When tetragonal CuNiMnO4 (P4322) (temperature: 300, grain: 20) is calculated with Boltzmann equation in r²SCAN+U (remark: without scattering by spins), the Tr(κph)/3 at 300 K from the phonon Boltzmann equation at the r2SCAN+U level is 5.58 W/m-K, the lowest directional κL at 300 K (r2SCAN+U, phonon BTE) is 4.60 W/m-K, the κ_lat anisotropy ratio (max/min) at 300 K from BTE calculations using r2SCAN with a Hubbard U correction is 1.64 and the κl,avg at T = 300 K and grain size d = 20 nm from r²SCAN+U is 2.55 W/m-K.